First-principles data

Calculations on orthorhombic Sr<sub>3</sub>Ir<sub>8</sub>B<sub>6</sub> (strontium iridium boride) (Fmmm, #69) with r2SCAN yield a bulk resistivity times mean free path along the axis where the product is largest of 42.2 ×10⁻¹⁶ Ω m².
With PBEsol, we obtain for tetragonal LiAg<sub>3</sub>I<sub>4</sub> (lithium silver iodide) (I-42m, #121) a directionally averaged hole effective mass (harmonic mean) of 0.511 m_e, a VRH shear modulus G of 5.77 GPa, a Hill-averaged Young's modulus of 16.14 GPa, a single-crystal elastic constant C11 of 30.58 GPa and a single-crystal elastic constant C12 of 24.20 GPa.
With r2SCAN, we obtain for La2TiO5 (Pnma) (at 300 K) a median group velocity of heat-carrying phonons along the direction of lowest thermal conductivity of 3.0 km s⁻¹ and a median lifetime of heat-carrying phonons along the direction of lowest thermal conductivity of 18 ps.
With r2SCAN, we obtain for monoclinic Na<sub>5</sub>AmO<sub>6</sub> (sodium americium oxide) (C2/m, #12) a cohesive energy E<sub>c</sub> of 3.95 eV atom⁻¹, a calculated density of 4.98 g/cm³ and a spin-orbit-corrected formation energy per atom of -1.999 eV atom⁻¹.
Calculations on Ce on In's site in ZnInGeAs3 (Cm) with r2SCAN+rVV10 with HSE06 band edges yield an unpaired-electron count n<sub>unp</sub> at a net charge of 0 of 1.
With r2SCAN, we obtain for hexagonal Ca-Zn-Pb compound CaZnPb (P6<sub>3</sub>mc, #186) a principal component of the electric field gradient at the calcium site of 0.14 ×10²¹ V/m², an electric field gradient asymmetry η at the calcium nucleus of 0.00, a Ca quadrupolar coupling constant C<sub>Q</sub> (absolute value) of 0.142 MHz, a highest zero-field quadrupole resonance frequency of the Ca nuclei of 0.030 MHz, a principal component of the electric field gradient at the zinc site of 2.37 ×10²¹ V/m² and an electric field gradient asymmetry η at the zinc nucleus of 0.00.
Calculations on rhombohedral Mg-Pt-Pd-Au compound Mg<sub>4</sub>Pt<sub>2</sub>PdAu (R-3m, #166) with EAM (force field) yield a V/N of 18.1 Å3/atom.
Calculations on orthorhombic IrSbTe (Pca2<sub>1</sub>, #29) with r2SCAN yield a number of electrons in occupied 5d states per Ir atom of 8.1, a band center ε_5d − E<sub>VBM</sub> of occupied Ir states of -2.51 eV, a number of electrons in occupied 5s states per Sb atom of 1.7, a band center ε_5s − E<sub>VBM</sub> of occupied Sb states of -9.18 eV, a number of electrons in occupied 5p states per Sb atom of 3.2 and a band center ε_5p − E<sub>VBM</sub> of occupied Sb states of -3.21 eV.
With HSE06, we obtain for cubic TaRuAs (tantalum ruthenium arsenide) (F-43m, #216) (+3% equibiaxial strain in (111), other strain components zero) a calculated band gap of 0.89 eV.
Calculations on ZrMn2 (P63/mmc) with r2SCAN (remark: metallic, and in good metals electrons carry most of the heat) yield a ratio of bulk modulus to shear modulus of 1.07, a compressional wave velocity of 5.34 km s⁻¹, a transverse speed of sound of 3.44 km s⁻¹, a v<sub>m</sub> of 3.78 km s⁻¹, a Debye temperature T<sub>D</sub> of 441 K and a minimum lattice thermal conductivity κ<sub>min</sub> of 1.0 W/mK.
Calculations on hexagonal Sb2Te (P-3m1) (at 600 K) with r2SCAN+rVV10 yield a median free path of the heat carriers of 5.3 nm, a median group speed of heat-conducting phonon modes of 1.3 km s⁻¹ and a median relaxation time of heat-carrying phonons of 4.1 ps.
With r2SCAN+rVV10 shifted to the HSE06 gap, we obtain for rhombohedral Rb<sub>3</sub>KTl<sub>4</sub>Cl<sub>8</sub> (rubidium potassium thallium chloride) (R-3m, #166) a photon energy at which the direct absorption coefficient reaches 1 μm⁻¹ of 4.73 eV, a calculated energy difference ΔE (absorption onset minus band gap) of 0.19 eV, a photon energy at which the direct absorption coefficient reaches 10 μm⁻¹ of 5.24 eV, an α<sub>dir</sub>(589 nm) of 0.00 per μm and an ideal solar cell efficiency η (thickness L = 0.5 μm, direct absorption) of 0.0 %.
With r2SCAN, we obtain for a Re/O-terminated diamond(100) Schottky contact an energy per unit interface area of -0.40 J m-2.
Calculations on tetragonal Mo-Ir compound MoIr<sub>8</sub> (I4/mmm, #139) with PBEsol yield a near-Fermi-level density of states (DOS, window half-width ≈ 0.2 eV) of 0.781 states/eV per atom, a VRH shear modulus G of 237.4 GPa, a Hill-averaged Young's modulus of 588.5 GPa, a single-crystal elastic constant C11 of 716.2 GPa, a single-crystal elastic constant C12 of 152.4 GPa and a single-crystal elastic constant C13 of 257.5 GPa.
Calculations on trigonal CsKPuCl<sub>6</sub> (cesium potassium plutonium chloride) (P-31c, #163) with r2SCAN+rVV10 yield an energy above the hull (EAH) of 62 meV per atom, a cohesive energy E<sub>c</sub> of 3.72 eV atom⁻¹, a calculated density of 3.12 g/cm³ and a spin-orbit-corrected formation energy per atom of -2.260 eV atom⁻¹.
Calculations on Zr2Rh5Ir (Pbam) with r2SCAN yield a minimum Rh–Ir interatomic distance of 2.77 Å, a minimum Zr–Rh interatomic distance of 2.77 Å and a shortest Rh–Rh distance of 2.78 Å.
Calculations on hexagonal Zr-Ni-In compound ZrNiIn (P-62m, #189) with r2SCAN yield a shear elastic modulus of 70.6 GPa, an E-modulus of 181 GPa, a negative ratio of transverse to axial strain of 0.28, a calculated density of 8.30 g/cm³, a bulk modulus of 136 GPa and an elastic anisotropy index Aᵁ of 0.46.
Calculations on a randomly substituted solid solution of Gd<sub>2</sub>Si<sub>0.625</sub>Ge<sub>0.375</sub>O<sub>5</sub> (P2<sub>1</sub>/c, #14) with r2SCAN yield a mean absolute spin magnetic moment within Gd atomic spheres of 6.86 μB.
Calculations on Cu15Nb2V3S20 (P-42m) with r2SCAN yield a minimum V–S interatomic distance of 2.20 Å, a minimum Cu–S interatomic distance of 2.29 Å and a minimum Nb–S interatomic distance of 2.31 Å.
With r2SCAN + SOC, we obtain for trigonal Ni-Pt-Bi compound NiPtBi (P-3m1, #164) a local orbital moment on Ni for spin quantisation along the c axis of 0.027 μB.
With r2SCAN+DMFT at 600 K with no U on the anions, paramagnetic, we obtain for monoclinic Mg<sub>4</sub>Ni<sub>6</sub>Ge<sub>2</sub>AsO<sub>16</sub> (C2/m, #12) a DMFT energy of the lowest plasmon for the most conductive or the average polarisation of 1.00 eV.
With HISS+SOC, we obtain for HgZn3SeTe3 (Pmm2) a lowest zone-center optical phonon frequency (negative if imaginary) of 34.73 cm^-1.
Calculations on orthorhombic Sc<sub>7</sub>C<sub>2</sub>Bi<sub>3</sub> (Cmmm, #65) with r2SCAN yield a N(E<sub>F</sub>) of 0.46 per eV per atom.
With r2SCAN+rVV10 with HSE06 band edges, we obtain for the Te self-interstitial (Te<sub>i</sub>) in tetragonal Al<sub>2</sub>TeSe<sub>2</sub> (I4<sub>1</sub>md, #109) an ε(+2/0) − E<sub>v</sub> of 0.39 eV, an E<sub>c</sub> − ε(+2/0) of 2.90 eV, an acceptor ionization energy (0/-1) of 2.49 eV, an E<sub>c</sub> − ε(0/-1) of 0.80 eV, an ε(-1/-2) − E<sub>v</sub> of 2.88 eV and an E<sub>c</sub> − ε(-1/-2) of 0.40 eV.